crystal	symmetry	case	method	remark	result
monoclinic Ca2BiGaO6	P21/c	Ga vacancy, at the chemical potentials of the host's decomposition phases	r²SCAN with HSE06 band edges	further charges may be stable	formation energy with Fermi level at valence band top (charge +2) 1.87 eV; formation energy with Fermi level at valence band top (charge +1) 2.86 eV; formation energy with Fermi level at valence band top (charge 0) 4.65 eV; formation energy with Fermi level at valence band top (charge -1) 6.54 eV; formation energy with Fermi level at valence band top (charge -3) 9.71 eV
2H β-gallium(II) selenide	-	Cl-on-Se substitution, defect formation energy minimized over growth conditions	r²SCAN+rVV10 with HSE06 band edges	-	formation energy with Fermi level at valence band top (charge +1) 0.27 eV; formation energy with Fermi level at valence band top (charge 0) 1.56 eV; formation energy with Fermi level at valence band top (charge -1) 2.64 eV
rhombohedral CaSi(BO3)2	R-3	F-on-O substitution, defect formation energy minimized over growth conditions	r²SCAN with HSE06 band edges	-	formation energy with Fermi level at valence band top (charge +1) -2.79 eV; formation energy with Fermi level at valence band top (charge 0) 3.56 eV; formation energy with Fermi level at valence band top (charge -1) 8.51 eV
1T-TiS2	P-3m1	interstitial Ti, in the growth that favours it most	r²SCAN+rVV10 with HSE06 band edges	further charges may be stable; Its formation energy is below zero at every Fermi level, so either the crystal takes up this defect in bulk, or a competing phase that would limit it isn't listed	formation energy with Fermi level at valence band top (charge +4) -2.95 eV; formation energy with Fermi level at valence band top (charge +3) -2.36 eV; formation energy with Fermi level at valence band top (charge +2) -1.76 eV; formation energy with Fermi level at valence band top (charge +1) -1.15 eV; formation energy with Fermi level at valence band top (charge 0) -0.53 eV
monoclinic Nb2O2(Se2O5)(SeO3)2	Pc	N-on-O substitution, Wyckoff 2a (0.18, 0.01, 0.05), at the chemical potential limit that most favors the defect	r²SCAN with HSE06 band edges	-	formation energy with Fermi level at valence band top (charge +2) 1.76 eV; formation energy with Fermi level at valence band top (charge 0) 4.46 eV; formation energy with Fermi level at valence band top (charge -1) 5.55 eV
monoclinic WO(P2O7)	C2/m	interstitial Li atom, defect formation energy minimized over growth conditions	r²SCAN+rVV10 with HSE06 band edges	further charges may be stable	formation energy with Fermi level at valence band top (charge +1) -2.52 eV; formation energy with Fermi level at valence band top (charge 0) 0.08 eV
monoclinic ordered Hf0.5Ti0.5O2	P2/c	Cl-on-O substitution, 4g site at (0.24, 0.08, 0.59), under growth conditions most favorable to the defect	r²SCAN with HSE06 band edges	further charges may be stable	formation energy with Fermi level at valence band top (charge +1) -1.27 eV
OsSbSe	P21/c	Se vacancy, in the growth that favours it most	r²SCAN with HSE06 band edges	further charges may be stable	formation energy with Fermi level at valence band top (charge -1) 4.57 eV; formation energy with Fermi level at valence band top (charge -2) 5.54 eV; formation energy with Fermi level at valence band top (charge -3) 7.36 eV; formation energy with Fermi level at valence band top (charge -4) 9.31 eV